First-principles data

r2SCAN fit to orders predicts that LuO4Ru (space group P2_1/c, no. 14) (transition: Néel) has a mean-field Néel temperature T_N from energy mapping of 223 K, a Curie-Weiss temperature from energy mapping of -377 K, a width of the magnon spectrum from mapping the energies of magnetic orders onto a spin model of 46 meV and a magnon velocity from energy mapping of 17.8 km/s.
a learned potential, harmonic, on a structure that the potential relaxed and DFT didn't predicts that HfCoGe (space group P-62m) has a frequency of the softest zone-centre optic mode with a machine-learning interatomic potential (negative when imaginary) of 53 cm^-1, a maximum phonon frequency at Γ from a machine-learned interatomic potential (no NAC) of 275 cm^-1, a MLIP-predicted frequency of the softest cell-doubling mode (negative for an unstable mode) of 43 cm^-1, a largest imaginary phonon frequency from a machine-learning potential (given as negative, 0 if none) of 0 cm^-1, a phonon ω_max (MLIP) of 284 cm^-1 and a MLIP-predicted mean phonon wavenumber of 173 cm^-1.